CoF$_4$Li (P2$_1$/c, No. 14) by PBE+U => volume of the unit cell 133.4 Å³, number of atoms in the cell 12
rutile tin(IV) oxide by SevenNet-l3i5 (machine-learned potential) => volume of the unit cell 75.66 Å³, number of formula units Z 2, volume per atom 12.61 Å³
AlIrLiTa (F-43m, No. 216) by GGA-PBEsol => volume of the unit cell (Z = 4) 227.5 Å³
IrNi$_2$Si$_6$ (Immm, No. 71) by GGA-PBEsol => volume of the unit cell 247.9 Å³, number of formula units Z 2
Fe$_3$Ta (Fm-3m, No. 225) by MACE-MPA-0 (machine-learned potential) => volume of the unit cell 207.9 Å³, number of atoms in the cell 16
CaGdTiTaO7 (Imma) by r²SCAN => volume of the unit cell 544.7 Å³, number of atoms in the cell 44
AgBa$_2$LaO$_{12}$Ti$_4$ (I4/mmm, No. 139) by HSE => volume of the unit cell (Z = 2) 484.0 Å³
GeSiTi$_2$ (Pmn2$_1$, No. 31) by r²SCAN => volume of the unit cell 122.7 Å³, number of atoms in the cell 8
Be$_2$Ge$_2$P$_3$Sb (C2, No. 5) by PET-MAD-S 1.6 (machine-learned potential) => volume of the unit cell 308.6 Å³, number of atoms in the cell 16
IrSr$_2$Zn (R3m, No. 160) by MS1 => volume of the unit cell (hexagonal axes) 394.9 Å³, number of formula units Z 3, volume per atom 32.90 Å³
C$_3$Ge$_2$Si$_3$ (Fmm2, No. 42) by GGA-PBEsol => volume of the unit cell 423.3 Å³, number of atoms in the cell 32
IrCo2 (I4/mcm) by GGA-PBEsol => volume of the unit cell (Z = 4) 155.9 Å³
Ge$_2$Ni$_2$O$_7$ (C2/m, No. 12) by PBE+U => volume of the unit cell (Z = 2) 259.4 Å³
CaLa2VO6 (R-3) by r2SCAN+D3(BJ) => volume of the unit cell (hexagonal axes, 30 atoms) 393.8 Å³
Co$_3$Cu$_4$Pd (P4/mmm, No. 123) by r²SCAN => volume of the unit cell (16 atoms) 187.7 Å³, volume per atom 11.73 Å³
indium monobromide (InBr) (Fm-3m, No. 225) by LDA => volume of the unit cell (Z = 4) 256.9 Å³